compound; space group; theory; remark; net magnetic moment [μB/formula unit]
Ba5P9; Fdd2; r²SCAN+rVV10; -; 0.00
Tl₄CoBr₆; Cc; r²SCAN+U+rVV10; -; 3.00
CsK₂Cu₃P₂; R3̄m; r²SCAN; -; 0.00
RhNiCu; I4mm; LDA; -; 0.00
CaInNiO₄; P2₁2₁2₁; r²SCAN; -; 0.00
Sr₁₀Bi₄O₃; I4/mmm; r²SCAN; -; 0.00
Zr2VCrGe2; Immm; r²SCAN+rVV10; "doubtful; another spin order may be lower"; 0.59
BaPbV₂Se₆; P6̄m2; r²SCAN+rVV10; another spin order may be lower; 2.05
CoFe; Cmmm; r²SCAN; -; 4.58
Hf₂TiOs₂Au₂; I4/mmm; r²SCAN; -; 0.00
Nb₁₄O₁₇; Cmmm; r²SCAN; -; 0.00
MnWS₂Se₂; P3̄m1; HSE; another spin order may be lower; 3.16
Mg₅Mn₂Se₃Te₄; R3m; GGA-PBEsol; another spin order may be lower; 10.00
CoGa₃; P4₂/mnm; r²SCAN0; -; 1.0
InSn₂SbO₈; C2/c; r²SCAN; -; 0.00
Ir₂GeSi; P2₁; r²SCAN; -; 0.00
Mg₃SbAs; Cmmm; r²SCAN+rVV10; -; 0.00
FePd₆Zn₅; C2/m; GGA-PBEsol; other calculations of this phase find no net moment; 3.47
antiperovskite Mn3GaC; Pm-3m; r²SCAN; other calculations of this phase find no net moment; 6.45
IrCo₃; R3̄m; r²SCAN; other calculations of this phase find no net moment; 6.42
Ac2PbSe; Cmcm; r²SCAN+rVV10; -; 0.00
Ti₂CoB₆; Pmma; r²SCAN; -; 0.00
Au₂SnO₄; P2₁; r²SCAN+rVV10; -; 0.00
Rb₂Cu₂NiCl₆; P1̄; r²SCAN+U+rVV10; -; 0.00